First-principles data

YbMnSiO5 (P-1)
functional: r2SCAN
lead of the best altermagnetic order over the best other: -4.9 meV per magnetic atom